Simulation summary

Formula  Symmetry  System  Method  E_form of a 5 nm particle from MLFF-relaxed slabs not re-relaxed in DFT [eV per atom]
Gd₂O₂Se  P3̄m1  face: (0 0 1)  r2SCAN, with faces that a learned potential relaxed and DFT didn't  -3.195
CaAl2Si2-type As₂BaCd₂  -  face: (0 0 1)  r2SCAN+rVV10, with faces that a learned potential relaxed and DFT didn't  -0.673
AlGeHSr  P3m1  face: (0 0 1)  r2SCAN, with faces that a learned potential relaxed and DFT didn't  -0.454
ZrSiSe  P4/nmm  face: (0 0 1)  r2SCAN, with faces that a learned potential relaxed and DFT didn't  -1.032